{"formula": "potassium gadolinium yttrium chloride (KGdYCl4)", "sg": "No. 1", "xc": "r²SCAN", "remark": "the magnetic order is undecided", "magnetic moment [μB per atom]": 0.50}
{"formula": "ε-gallium monotelluride", "experiment": "GaTe (monoclinic, C2/m): density 5.44 g/cm³", "xc": "r²SCAN", "ρ [g/cc]": 5.14, "energy relative to the most stable decomposition products [meV/atom]": -91, "cohesive energy per atom [eV atom⁻¹]": 2.99}
{"formula": "rubidium chromium selenide (RbCrSe2)", "sg": "No. 166", "case": "↑↓↑↓ spin order", "xc": "AM05", "largest single-site spin moment (m_max) [Bohr magnetons]": 2.828, "ΔE relative to the FM-initialised state [meV per Cr atom]": 78.19}
{"formula": "Y3PdAl3Ge2", "sg": "P-62m", "xc": "HSE", "density of electronic states g(E) within roughly 0.2 eV on either side of the Fermi level [states/eV per atom]": 0.360}
{"formula": "Sc3InAl", "sg": "Cmcm", "xc": "r²SCAN", "Al quadrupolar coupling magnitude [MHz]": 8.91, "highest-frequency Al NQR line [MHz]": 2.67}
{"formula": "intermetallic Fe4Pd5Pt4", "sg": "No. 87", "xc": "HSE", "calculated band gap [eV]": 0.00}
{"formula": "C15H19CoO", "sg": "No. 2", "xc": "r2SCAN+rVV10", "conduction-band density-of-states effective mass [mₑ]": 12, "effective conduction band density of states (300 K) [per cm³]": 1e+21, "energy distance from the lowest conduction band to the next [eV]": 0.00, "mdh* [mₑ]": 23, "VB effective density of states at room temperature [per cm³]": 2.8e+21, "energy separation ΔE to the next valence band [eV]": 0.00}
{"formula": "I2O2Pb3", "sg": "No. 62", "xc": "r2SCAN+rVV10", "Vzz(O) [×10²¹ V/m²]": 2.63, "O quadrupolar asymmetry parameter ηQ": 0.63, "O quadrupolar coupling magnitude [MHz]": 1.63, "highest-frequency O NQR line [MHz]": 0.458}